First-principles data

[r2SCAN] NRe2Zr4 (Fd-3m, cubic): electrons per atom (filled shells, Zr 4d) = 2.9, band centre from the Fermi level (filled shells, Zr 4d) = -2.16 eV, electrons per atom (filled shells, Re 5d) = 6.0, band centre from the Fermi level (filled shells, Re 5d) = -2.09 eV, electrons per atom (filled shells, N 2p) = 4.1, band centre from the Fermi level (filled shells, N 2p) = -4.20 eV
[r2SCAN] Ga4Ni2Y3 (C2/m, monoclinic): electrons per atom (filled shells, Y 4d) = 2.1, band centre from the Fermi level (filled shells, Y 4d) = -2.35 eV, electrons per atom (filled shells, Ni 3d) = 8.9, band centre from the Fermi level (filled shells, Ni 3d) = -1.66 eV, electrons per atom (filled shells, Ga 4s) = 1.1, band centre from the Fermi level (filled shells, Ga 4s) = -6.60 eV
[r2SCAN] In2PtRh (P4/mmm, tetragonal): electrons per atom (filled shells, Rh 4d) = 8.5, band centre from the Fermi level (filled shells, Rh 4d) = -2.54 eV, electrons per atom (filled shells, Pt 5d) = 9.1, band centre from the Fermi level (filled shells, Pt 5d) = -3.79 eV, electrons per atom (filled shells, In 5s) = 1.0, band centre from the Fermi level (filled shells, In 5s) = -7.28 eV
[r²SCAN+rVV10] Cs4OCl2 (C2/m): electrons per atom (filled shells, Cs 5p) = 5.9, band centre from the valence band top (filled shells, Cs 5p) = -8.90 eV, electrons per atom (filled shells, O 2p) = 5.5, band centre from the valence band top (filled shells, O 2p) = -0.27 eV, electrons per atom (filled shells, Cl 3p) = 5.8, band centre from the valence band top (filled shells, Cl 3p) = -3.53 eV
[r²SCAN+rVV10] C6H18Cl2N2O2Zn (P21): electrons per atom (filled shells, N 2p) = 2.1, band centre from the valence band top (filled shells, N 2p) = -6.22 eV, electrons per atom (filled shells, H 1s) = 0.7, band centre from the valence band top (filled shells, H 1s) = -5.04 eV, electrons per atom (filled shells, Zn 3d) = 10, band centre from the valence band top (filled shells, Zn 3d) = -4.42 eV
[r2SCAN] Ni2Sn2Y3 (Immm, orthorhombic): electrons per atom (filled shells, Sn 5p) = 3.3, band centre from the Fermi level (filled shells, Sn 5p) = -2.26 eV
[r2SCAN] La3ScIn2 (Cmmm): electrons per atom (filled shells, La 5d) = 2.3, band centre from the Fermi level (filled shells, La 5d) = -1.34 eV, electrons per atom (filled shells, La 4f) = 0.1, band centre from the Fermi level (filled shells, La 4f) = -0.72 eV, electrons per atom (filled shells, Sc 3d) = 1.6, band centre from the Fermi level (filled shells, Sc 3d) = -0.75 eV
[r2SCAN] Tl2AgRhF6 (Fm-3m): electrons per atom (filled shells, Rh 4d) = 7.1, band centre from the valence band top (filled shells, Rh 4d) = -1.71 eV, electrons per atom (filled shells, F 2p) = 5.6, band centre from the valence band top (filled shells, F 2p) = -4.40 eV